Ti2CrIr (P4/mmm) by r²SCAN => average volume of titanium atoms by Bader partitioning 9.8 Å3, average volume of chromium atoms by Bader partitioning 16.2 Å3, average volume of iridium atoms by Bader partitioning 21.8 Å3
CaRhF5 (C2/c) by r²SCAN => average volume of calcium atoms by Bader partitioning 11.6 Å3, average volume of rhodium atoms by Bader partitioning 12.3 Å3, average volume of fluorine atoms by Bader partitioning 15.6 Å3
Fe1 O6 Pd1 Sb1 (#163) by r2SCAN+U => average volume of iron atoms by Bader partitioning 8.0 Å3, average volume of palladium atoms by Bader partitioning 10.7 Å3, average volume of antimony atoms by Bader partitioning 8.9 Å3, average volume of oxygen atoms by Bader partitioning 11.7 Å3
Rb3 Sb2 Sc1 Se6 (#12) by r2SCAN+rVV10 => average volume of rubidium atoms by Bader partitioning 28.0 Å3, average volume of scandium atoms by Bader partitioning 11.2 Å3, average volume of antimony atoms by Bader partitioning 22.4 Å3, average volume of selenium atoms by Bader partitioning 35.3 Å3
In1 Mg2 Rh3 (#123) by r²SCAN => average volume of magnesium atoms by Bader partitioning 5.2 Å3, average volume of rhodium atoms by Bader partitioning 22.3 Å3, average volume of indium atoms by Bader partitioning 14.7 Å3
C26H34N8NiO6S2 (#2) by r2SCAN+rVV10 => average volume of nitrogen atoms by Bader partitioning 11.3 Å3, average volume of hydrogen atoms by Bader partitioning 5.9 Å3, average volume of nickel atoms by Bader partitioning 8.6 Å3, average volume of carbon atoms by Bader partitioning 9.3 Å3, average volume of oxygen atoms by Bader partitioning 15.8 Å3, average volume of sulfur atoms by Bader partitioning 33.5 Å3
Ra1 Sr5 Te6 (#12) by r2SCAN+rVV10 => average volume of radium atoms by Bader partitioning 32.3 Å3, average volume of strontium atoms by Bader partitioning 21.0 Å3, average volume of tellurium atoms by Bader partitioning 54.5 Å3
Ag1 Hg1 Y2 (#225) by r²SCAN => average volume of yttrium atoms by Bader partitioning 17.1 Å3, average volume of silver atoms by Bader partitioning 30.0 Å3, average volume of mercury atoms by Bader partitioning 34.3 Å3